Crystal & Space group & Case & Functional & Remark & Result \\
\hline
zinc-blende boron arsenide & - & Si substitutional on B complexed with a Si substitutional on B (Si_B–Si_B) & r2SCAN & - & transition level above valence band (+2/+1) 1.08 eV; transition level above valence band (+1/0) 1.19 eV \\
SnPt2Ti2Si & Pm, monoclinic & Sb substitutional on Si (Sb_Si), Wyckoff position 1b at (0.62, 0.5, 0.37) & HSE06 & further charges may be stable & transition level above valence band (+1/0) 1.06 eV; transition level below conduction band (+1/0) 0.37 eV \\
In3AlP4 & P-43m & Mg on In's site & r2SCAN with HSE06 band edges & - & transition level above valence band (0/-1) 0.08 eV; transition level below conduction band (0/-1) 1.92 eV \\
tungstenite (tungsten disulphide) & P63/mmc, hexagonal & native W interstitial (W_i) & r2SCAN+rVV10 with HSE06 band edges & - & transition level above valence band (+3/+2) 0.19 eV; transition level below conduction band (+3/+2) 1.39 eV; transition level above valence band (+2/+1) 0.65 eV; transition level below conduction band (+2/+1) 0.93 eV; transition level above valence band (+1/0) 0.97 eV; transition level below conduction band (+1/0) 0.60 eV \\
CaAl2Te4 & P4/nbm & F on Te's site & r2SCAN+rVV10 with HSE06 band edges & - & transition level above valence band (+1/0) 1.64 eV; transition level below conduction band (+1/0) 0.34 eV; transition level above valence band (0/-1) 1.78 eV; transition level below conduction band (0/-1) 0.20 eV \\
brannerite-type cadmium metavanadate & - & Mo substitutional on vanadium (Mo_V) & HSE06 & further charges may be stable & transition level above valence band (+1/0) 2.73 eV; transition level below conduction band (+1/0) 0.96 eV \\
ordered W0.5Mo0.5Se2 & P-6m2, hexagonal & Nb substitutional on Mo (Nb_Mo) & r2SCAN+rVV10 with HSE06 band edges & - & transition level above valence band (0/-1) 0.09 eV; transition level below conduction band (0/-1) 1.33 eV \\
Ba4Sn3O10 & I4/mmm & Pm on Ba's site, site 4e at 0 0 0.3 & HSE06 & 4f levels left out & transition level above valence band (+1/0) 3.11 eV; transition level below conduction band (+1/0) 0.01 eV \\
Cd2GeSiP4 & I-4, tetragonal & Sb substitutional on Ge (Sb_Ge) & HSE06 & - & transition level above valence band (+1/0) 1.69 eV; transition level below conduction band (+1/0) 0.40 eV; transition level above valence band (0/-1) 1.76 eV; transition level below conduction band (0/-1) 0.32 eV \\
molybdic oxide-II & P21/m, monoclinic & C substitutional on O (C_O), 2e site (0.23, 0.25, 0.45) & HSE06 & - & transition level above valence band (+4/+3) 1.41 eV; transition level below conduction band (+4/+3) 2.13 eV \\
A-type dysprosium(III) oxide & - & C substitutional on O (C_O), Wyckoff position 1a (0, 0, 0) & HSE06 & further charges may be stable; 4f levels left out & transition level above valence band (+4/+3) 2.38 eV; transition level below conduction band (+4/+3) 3.37 eV; transition level above valence band (+3/+1) 2.67 eV; transition level below conduction band (+3/+1) 3.07 eV; transition level above valence band (+1/0) 2.73 eV; transition level below conduction band (+1/0) 3.02 eV \\
NbSr2N3 & C2/c, monoclinic & W substitutional on Nb (W_Nb) & DD-RSH-CAM & - & transition level above valence band (+1/0) 3.06 eV; transition level below conduction band (+1/0) 0.83 eV; transition level above valence band (0/-1) 3.50 eV; transition level below conduction band (0/-1) 0.38 eV \\
cubic scandium(III) oxide & Ia-3, cubic & oxygen–scandium divacancy (Va_O–Va_Sc) & HSE06 & the host may rearrange around v_O–v_Sc(+2) & transition level above valence band (+2/-1) 1.39 eV; transition level below conduction band (+2/-1) 4.31 eV \\
4H-tin(IV) sulfide & P63mc, hexagonal & Al substitutional on Sn (Al_Sn) & r2SCAN+rVV10 with HSE06 band edges & - & transition level above valence band (0/-1) 0.75 eV; transition level below conduction band (0/-1) 1.40 eV \\
NaKTe & Pnma, orthorhombic & vacant Te site (Va_Te) & r2SCAN+rVV10 with HSE06 band edges & further charges may be stable & transition level above valence band (+2/+1) 1.06 eV; transition level below conduction band (+2/+1) 1.84 eV; transition level above valence band (+1/0) 2.10 eV; transition level below conduction band (+1/0) 0.80 eV \\
AgCd2InS4 & I-42m & F on S's site & HSE06 & - & transition level above valence band (+1/0) 1.74 eV; transition level below conduction band (+1/0) 0.03 eV \\
HfO2 & Pca21 & Ag on Hf's site & HSE06 & - & transition level above valence band (+1/0) 0.28 eV; transition level below conduction band (+1/0) 5.80 eV; transition level above valence band (0/-1) 1.12 eV; transition level below conduction band (0/-1) 4.96 eV; transition level above valence band (-1/-2) 1.72 eV; transition level below conduction band (-1/-2) 4.37 eV \\
TaLi5O5 & C2/m, monoclinic & Co substitutional on Li (Co_Li), lattice site 4i, frac. coords [0.29, 0, 0.15] & r2SCAN with HSE06 band edges & - & transition level above valence band (+1/0) 3.83 eV; transition level below conduction band (+1/0) 1.54 eV; transition level above valence band (0/-1) 4.58 eV; transition level below conduction band (0/-1) 0.78 eV; transition level above valence band (-1/-2) 4.98 eV; transition level below conduction band (-1/-2) 0.39 eV \\
Cd2HgMgS4 & I-42m, tetragonal & Ni substitutional on Mg (Ni_Mg) & r2SCAN+rVV10 with HSE06 band edges & - & transition level above valence band (+1/0) 0.63 eV; transition level below conduction band (+1/0) 1.59 eV; transition level above valence band (0/-1) 2.15 eV; transition level below conduction band (0/-1) 0.06 eV \\
ScAgBaS3 & Pnma, orthorhombic & F substitutional on S (F_S), on the 4c site with fractional coordinates (0.41, 0.25, 0.07) & HSE06 & - & transition level above valence band (+1/0) 1.84 eV; transition level below conduction band (+1/0) 0.04 eV \\
zinc(II) selenide & - & Cl substitutional on Se complexed with a Cl substitutional on Se (Cl_Se–Cl_Se) & r2SCAN & the host may rearrange around Cl_Se–Cl_Se(0) & transition level above valence band (+2/0) 1.61 eV \\
weberite-type TaY3O7 & C2221, orthorhombic & native O interstitial (O_i) & r2SCAN with HSE06 band edges & further charges may be stable & transition level above valence band (+2/0) 0.84 eV; transition level below conduction band (+2/0) 4.31 eV; transition level above valence band (0/-2) 1.33 eV; transition level below conduction band (0/-2) 3.81 eV \\
β-gallia & C2/m, monoclinic & Hf substitutional on Ga complexed with a N substitutional on O (Hf_Ga–N_O) & PBE0 & - & transition level above valence band (+3/+2) 1.31 eV; transition level above valence band (+2/+1) 1.72 eV; transition level above valence band (+1/0) 2.09 eV \\
MoLa2O6 & I41/acd, tetragonal & vacant O site (Va_O), 16e site (0.24, 0, 0.25) & r2SCAN with HSE06 band edges & further charges may be stable & transition level above valence band (+2/+1) 2.84 eV; transition level below conduction band (+2/+1) 1.16 eV \\
SrBiS2F & P4/nmm & La on Sr's site & HSE06 & further charges may be stable; By its imaginary polar vibration the perfect crystal would distort at 0 K, and these numbers are for the undistorted form & transition level above valence band (+1/0) 1.22 eV; transition level below conduction band (+1/0) 0.00 eV \\
wollastonite-2M (calcium metasilicate) & - & vacant Ca site (Va_Ca), 4e site (0.03, 0.12, 0.25) & r2SCAN with HSE06 band edges & - & transition level above valence band (+2/+1) 0.83 eV; transition level below conduction band (+2/+1) 5.88 eV; transition level above valence band (-1/-2) 2.51 eV; transition level below conduction band (-1/-2) 4.20 eV \\
Ruddlesden–Popper Sn2Ba3O7 & - & Sn-on-Ba antisite defect (Sn_Ba), 4e site (0, 0, 0.19) & HSE06 & further charges may be stable & transition level above valence band (+2/0) 1.99 eV; transition level below conduction band (+2/0) 1.55 eV \\
strontium gallate & P21, monoclinic & native Ga interstitial (Ga_i) & HSE06 & - & transition level above valence band (+3/+1) 2.86 eV; transition level below conduction band (+3/+1) 1.95 eV \\
wurtzite AlN & P63mc & interstitial Ru & DD-RSH-CAM & - & transition level above valence band (+3/+2) 0.90 eV; transition level below conduction band (+3/+2) 5.57 eV; transition level above valence band (+2/+1) 4.00 eV; transition level below conduction band (+2/+1) 2.47 eV; transition level above valence band (-1/-2) 5.67 eV; transition level below conduction band (-1/-2) 0.80 eV \\
In6Se7 & P21/m, monoclinic & F substitutional on Se (F_Se), 2e site (0.16, 0.25, 0.49) & r2SCAN+rVV10 with HSE06 band edges & - & transition level above valence band (+1/0) 0.30 eV; transition level below conduction band (+1/0) 0.00 eV \\
Ta7BiO19 & P-6c2, hexagonal & vacant O site (Va_O), Wyckoff site 4h, x = 1/3, y = 2/3, z = 0.17 & r2SCAN with HSE06 band edges & further charges may be stable & transition level above valence band (+2/+1) 3.13 eV; transition level below conduction band (+2/+1) 1.29 eV; transition level above valence band (+1/0) 3.22 eV; transition level below conduction band (+1/0) 1.20 eV \\
bixbyite In2O3 & Ia-3 & Zr on In's site next to a vacancy of In & HSE06 & the host may rearrange around Zr_In–v_In(+1) & transition level above valence band (+1/-2) 1.75 eV; transition level below conduction band (+1/-2) 0.85 eV \\